Crystal & Symmetry & Theory & Average QTAIM atomic volume of Ti [Å^3] & Average QTAIM atomic volume of Ni [Å^3] & Average QTAIM atomic volume of Pt [Å^3] & Average QTAIM atomic volume of Ga [Å^3] \\
\hline
Ga$_{2}$PtNiTi$_{2}$ & P-6m2 & r2SCAN & 10.4 & 15.5 & 22.1 & 14.3 \\